Q: What does r2SCAN give for Zn2Ag9Sc3 [Immm, no. 71]?
A: The cell volume V is 516.9 Å³ and the number of atoms in the cell is 28.

Task: estimate the PBEsol result for CaF2 [Fm-3m].
Answer: volume of the conventional unit cell (12 atoms) 159.7 Å³

Task: estimate the r2SCAN result for Al6Ga3Co2Ba [P6/mmm, no. 191].
Answer: unit cell volume (12 atoms) 212.0 Å³

Q: What does PET-MAD-S 1.6 (machine-learned potential) give for silver indium selenide [R3m, no. 160]?
A: The unit-cell volume (hexagonal axes, Z = 3) is 338.3 Å³.

Task: estimate the PBEsol+D3(BJ) result for InAlTe2 [P4/mmm, no. 123].
Answer: unit-cell volume 103.0 Å³, number of formula units Z 1 and volume per atom 25.75 Å³

Task: estimate the r²SCAN+U result for TaFeSr2O6 [P21/c, no. 14].
Answer: unit-cell volume 250.6 Å³, number of formula units Z 2 and volume per atom 12.53 Å³

Q: What does LAK give for AlB2-type tantalum diboride?
A: The cell volume V is 27.93 Å³, the number of atoms in the cell is 3 and the volume per atom is 9.309 Å³.

Task: estimate the vdW-DF result for chromium dinitride [P-6m2, no. 187].
Answer: unit cell volume (Z = 1) 24.74 Å³

Task: estimate the r2SCAN result for ZnHf2Sb3 [P-4m2, no. 115].
Answer: unit cell volume (Z = 1) 132.6 Å³

Task: estimate the r²SCAN+rVV10 result for PaNiRbTe4 [P21/m, no. 11].
Answer: cell volume (Z = 2) 432.9 Å³ and volume per atom 30.92 Å³

Task: estimate the LDA result for InAl2Sb3 [P3m1].
Answer: unit-cell volume (Z = 1) 182.2 Å³ and volume per atom 30.36 Å³

Q: What does PBE give for rock-salt rubidium chloride?
A: The cell volume V (Z = 4) is 303.8 Å³ and the volume per atom is 37.98 Å³.

Task: estimate the PBEsol result for TaAgCs2S4 [Fddd, no. 70].
Answer: unit cell volume 2019 Å³ and number of atoms in the cell 64

Q: What does r²SCAN+D3(BJ) give for PtCaO3 [P6322, no. 182]?
A: The volume of the conventional unit cell (10 atoms) is 135.7 Å³.

Task: estimate the r2SCAN result for CsGaF3 [P-3m1].
Answer: volume of the unit cell (10 atoms) 235.7 Å³

Q: What does PBEsol give for ordered RuAl1.75In1.25 [Cm, no. 8]?
A: The volume of the unit cell is 603.7 Å³ and the number of atoms in the cell is 32.

Task: estimate the r2SCAN result for K3PuV2O8 [P-3m1].
Answer: unit cell volume (Z = 1) 234.6 Å³ and volume per atom 16.76 Å³

Q: What does r2SCAN give for Pb2Si5C [P3m1]?
A: The unit cell volume is 173.9 Å³, the number of atoms in the cell is 8 and the volume per atom is 21.74 Å³.

Task: estimate the rigid-ion Morse (force field) result for ordered Sn0.5Si0.5O2 [P-421m, no. 113].
Answer: unit cell volume (12 atoms) 121.0 Å³

Q: What does MACE-MPA-0 (machine-learned potential) give for Sb8O8Te3S [P4/mmm, no. 123]?
A: The volume of the conventional unit cell is 372.8 Å³ and the number of formula units Z is 1.

Q: What does EAM (force field) give for NiPt4Co [P4/mmm, no. 123]?
A: The cell volume is 81.13 Å³ and the number of atoms in the cell is 6.

Q: What does PBEsol give for W3Te4 [P63/m, no. 176]?
A: The cell volume V (14 atoms) is 324.8 Å³.

Q: What does Stillinger-Weber (force field) give for Hg4Se3S [Amm2]?
A: The cell volume is 470.6 Å³ and the number of atoms in the cell is 16.

Task: estimate the r2SCAN result for HgGaSbTe [R3m].
Answer: conventional cell volume (hexagonal axes) 383.5 Å³, number of atoms in the cell 12 and volume per atom 31.95 Å³

Task: estimate the r2SCAN result for WTa2CN2 [Pm, no. 6].
Answer: conventional cell volume (6 atoms) 67.80 Å³

Task: estimate the vdW-DF2 result for MoCs2Br5 [P4/mmm, no. 123] (remark: not the ground state).
Answer: unit cell volume (Z = 1) 334.3 Å³

Q: What does r2SCAN give for Pd3Ca2 [Immm, no. 71]?
A: The cell volume is 209.3 Å³, the number of formula units Z is 2 and the volume per atom is 20.93 Å³.

Task: estimate the r2SCAN result for BeZnSe2 [I-42d, no. 122].
Answer: cell volume V (16 atoms) 316.3 Å³ and volume per atom 19.77 Å³

Task: estimate the r²SCAN+rVV10 result for Eu2Sr2P2O [I4/mmm, no. 139].
Answer: volume of the conventional unit cell 350.1 Å³ and number of atoms in the cell 14

Q: What does mBEEF give for AgIrHfSc [F-43m, no. 216]?
A: The unit cell volume is 285.8 Å³, the number of formula units Z is 4 and the volume per atom is 17.86 Å³.

Q: What does HISS give for InAg6 [C2/m, no. 12]?
A: The volume of the conventional unit cell (14 atoms) is 255.3 Å³.

Task: estimate the r²SCAN+U result for OsTi2O6 [Pmn21, no. 31].
Answer: unit cell volume (Z = 2) 190.8 Å³ and volume per atom 10.60 Å³